{"formula": "monoclinic Ba₃Zn₄Ga₂", "sg": "C2/m, no. 12", "xc": "DFT-r2SCAN", "shear elastic modulus [GPa]": 10.1, "elastic modulus [GPa]": 27.6, "lateral contraction ratio ν": 0.36, "theoretical density [g/cm3]": 5.45, "K [GPa]": 33.6, "universal anisotropy": 2.6}
{"formula": "β-Al₂TiO₅", "case": "-2% axial strain in the [001] direction", "xc": "DFT-r2SCAN", "cell volume per atom [Å³/atom]": 10.0}
{"formula": "tetragonal Fe₄CoAl₅", "sg": "P4/mmm, no. 123", "xc": "BEEF-vdW", "density of states within about 0.4 eV of the Fermi energy [states/eV per atom]": 0.971, "near-E_F spin polarization [%]": -56.35, "maximum site-projected spin moment [μ_B]": 0.752}
{"formula": "La₃Sn₇/AlSb(110) stack", "xc": "DFT-r2SCAN", "interface energy E_int [J/m^2]": 0.21}
{"formula": "tetragonal NaSr₂", "sg": "I4/mmm, no. 139", "xc": "DFT-r2SCAN", "free-carrier plasma energy without interband screening [eV]": 3.73, "−ε′/ε″ (633 nm)": 2.4, "solar energy absorption of an opaque layer [%]": 22, "light transmittance τ_v of a 10 nm layer [%]": 69, "width of the photon-energy range with hyperbolic dispersion [eV]": 0.00}
{"formula": "2H-MoSeS", "sg": "P63mc", "xc": "optB86b-vdW", "interlayer slip barrier per unit area [meV/Å^2]": 2.75, "energy barrier for interlayer sliding at the more resistant gap if two exist [meV/Å^2]": 2.75}
{"formula": "MgNi3B2", "sg": "P6422", "xc": "r2SCAN with spin–orbit coupling", "remark": "The undoped crystal's own electrons and holes change the coefficient by 10 μV/K or more up to 10²¹ per cm³ at 300 K, up to 10²¹ at 600 K and up to 10²¹ at 900 K, and the second set's often at heavier doping and lower temperature too. Those values hang on the overlap, and on giving electrons and holes the same relaxation time. r2SCAN can close a real gap", "undoped Seebeck coefficient at 300 K in the density-of-states scattering model [μV K⁻¹]": 15, "undoped Seebeck coefficient at 600 K in the density-of-states scattering model [μV K⁻¹]": 12, "undoped Seebeck coefficient at 900 K in the density-of-states scattering model [μV K⁻¹]": 9}
{"formula": "NbZn2Al", "sg": "P4/mmm", "xc": "DFT-HSE06", "Debye characteristic temperature from elastic data [K]": 486.8}
{"formula": "trigonal WMoSeS₃", "sg": "P3m1, no. 156", "xc": "r2SCAN+rVV10 shifted to the HSE06 gap", "calculated absorption onset relative to the band gap [eV]": 0.87, "direct optical absorption onset E_onset at 10 μm⁻¹ [eV]": 2.11, "589 nm absorption coefficient due to k-conserving transitions [per μm]": 9.6, "ideal solar conversion efficiency of a 0.5 micron thick PV cell without phonon-assisted absorption [%]": 12.3}
{"formula": "Ba2GeSe4", "sg": "P21/m", "xc": "r2SCAN+rVV10", "occupied Se 4p band centre relative to the VBM [eV]": -1.80}
{"formula": "monoclinic YSc₂In₃Se₆", "sg": "C2/m, no. 12", "case": "Sn substituting for In (Sn_In), 2d position, fractional coordinates 0, 0.5, 0.5, optimal growth conditions for forming this defect", "xc": "r2SCAN+rVV10 with HSE06 band edges", "remark": "further charges may be stable", "midgap formation energy [eV]": 1.12}
{"formula": "orthorhombic MgPdAuZn", "sg": "Pmmm, no. 47", "xc": "DFT-r2SCAN", "resistivity–mean free path product along the worst axis [×10⁻¹⁶ Ω m²]": 9.33}